Calculated properties

| crystal | symmetry | method | remark | result |
|---|---|---|---|---|
| Ba2HfSe4 | I4/mmm | HSE06 + spin-orbit coupling | - | undoped electrical conductivity over relaxation time at 600 K 0.00025 ×10¹⁸ per Ω m s; undoped electrical conductivity over relaxation time at 900 K 0.017 ×10¹⁸ per Ω m s |
| SnSe2 | R-3m | HSE06 + spin-orbit coupling | - | undoped electrical conductivity over relaxation time along the a axis at 600 K 0.0026 ×10¹⁸ per Ω m s; undoped electrical conductivity over relaxation time along the a axis at 900 K 0.099 ×10¹⁸ per Ω m s; conductivity-to-relaxation-time ratio (undoped, c direction, 600 K) 0.0019 ×10¹⁸ per Ω m s; conductivity-to-relaxation-time ratio (undoped, c direction, 900 K) 0.071 ×10¹⁸ per Ω m s |
| AlGeP | P3m1 | HSE06 + spin-orbit coupling | - | undoped electrical conductivity over relaxation time along the a axis at 600 K 8.3e-05 ×10¹⁸ per Ω m s; undoped electrical conductivity over relaxation time along the a axis at 900 K 0.0073 ×10¹⁸ per Ω m s; conductivity-to-relaxation-time ratio (undoped, c direction, 600 K) 4e-05 ×10¹⁸ per Ω m s; conductivity-to-relaxation-time ratio (undoped, c direction, 900 K) 0.0035 ×10¹⁸ per Ω m s |
| NbRhGe | Pnma | r2SCAN + spin-orbit coupling | The undoped crystal's own electrons and holes change the coefficient by 10 μV/K or more up to 10²¹ per cm³ at 300 K, up to 10²¹ at 600 K and up to 10²¹ at 900 K, and the second set's often at heavier doping and lower temperature too. Those values hang on the overlap, and on giving electrons and holes the same relaxation time. HSE06 gives these bands no gap | undoped electrical conductivity over relaxation time at 300 K 49 ×10¹⁸ per Ω m s; undoped electrical conductivity over relaxation time at 600 K 52 ×10¹⁸ per Ω m s; undoped electrical conductivity over relaxation time at 900 K 57 ×10¹⁸ per Ω m s |
| arsenic selenide (As2Se3) | R-3m | HSE06 + spin-orbit coupling | - | undoped electrical conductivity over relaxation time along the a axis at 600 K 0.0081 ×10¹⁸ per Ω m s; undoped electrical conductivity over relaxation time along the a axis at 900 K 0.18 ×10¹⁸ per Ω m s; conductivity-to-relaxation-time ratio (undoped, c direction, 600 K) 0.0031 ×10¹⁸ per Ω m s; conductivity-to-relaxation-time ratio (undoped, c direction, 900 K) 0.069 ×10¹⁸ per Ω m s |
| DyMgIn | P-62m | r2SCAN + spin-orbit coupling | The undoped crystal's own electrons and holes change the coefficient by 10 μV/K or more up to 10²⁰ per cm³ at 300 K, up to 10²¹ at 600 K and up to 10²¹ at 900 K, and the second set's often at heavier doping and lower temperature too. Those values, of which some even have their sign reversed, hang on the overlap, and on giving electrons and holes the same relaxation time. r2SCAN can close a real gap. In the DFT code and without spin-orbit coupling, HSE06 gives these bands no gap | undoped electrical conductivity over relaxation time along the a axis at 300 K 40 ×10¹⁸ per Ω m s; undoped electrical conductivity over relaxation time along the a axis at 600 K 41 ×10¹⁸ per Ω m s; undoped electrical conductivity over relaxation time along the a axis at 900 K 44 ×10¹⁸ per Ω m s; conductivity-to-relaxation-time ratio (undoped, c direction, 300 K) 100 ×10¹⁸ per Ω m s; conductivity-to-relaxation-time ratio (undoped, c direction, 600 K) 100 ×10¹⁸ per Ω m s; conductivity-to-relaxation-time ratio (undoped, c direction, 900 K) 100 ×10¹⁸ per Ω m s |
| Sb2AsSe2 | C2/m | r2SCAN + spin-orbit coupling | The undoped crystal's own electrons and holes change the coefficient by 10 μV/K or more up to 10¹⁹ per cm³ at 300 K, up to 10¹⁹ at 600 K and up to 10²⁰ at 900 K, and the second set's often at heavier doping and lower temperature too. Those values, of which some even have their sign reversed, hang on the gap, and on giving electrons and holes the same relaxation time. r2SCAN usually makes a gap too narrow. HSE06 gives these bands a gap of 0.29 eV | relaxation-time-normalized electrical conductivity of the undoped crystal along its most conductive axis at 300 K 0.39 ×10¹⁸ per Ω m s; relaxation-time-normalized electrical conductivity of the undoped crystal along its most conductive axis at 600 K 2.8 ×10¹⁸ per Ω m s; relaxation-time-normalized electrical conductivity of the undoped crystal along its most conductive axis at 900 K 7.0 ×10¹⁸ per Ω m s; second-highest principal conductivity over scattering time at 300 K without doping 0.11 ×10¹⁸ per Ω m s; second-highest principal conductivity over scattering time at 600 K without doping 0.75 ×10¹⁸ per Ω m s; second-highest principal conductivity over scattering time at 900 K without doping 1.8 ×10¹⁸ per Ω m s |
| RbCuPdSe5 | P21/m | r2SCAN + spin-orbit coupling | The undoped crystal's own electrons and holes change the coefficient by 10 μV/K or more up to 10¹⁸ per cm³ at 900 K, and the second set's often at heavier doping and lower temperature too. Those values hang on the gap, and on giving electrons and holes the same relaxation time. r2SCAN usually makes a gap too narrow. HSE06 gives these bands a gap of 1.75 eV | relaxation-time-normalized electrical conductivity of the undoped crystal along its most conductive axis at 600 K 0.00025 ×10¹⁸ per Ω m s; relaxation-time-normalized electrical conductivity of the undoped crystal along its most conductive axis at 900 K 0.015 ×10¹⁸ per Ω m s; second-highest principal conductivity over scattering time at 600 K without doping 0.00019 ×10¹⁸ per Ω m s; second-highest principal conductivity over scattering time at 900 K without doping 0.011 ×10¹⁸ per Ω m s; σ/τ (no doping, third principal direction, T = 600 K) 9.3e-05 ×10¹⁸ per Ω m s; σ/τ (no doping, third principal direction, T = 900 K) 0.0054 ×10¹⁸ per Ω m s |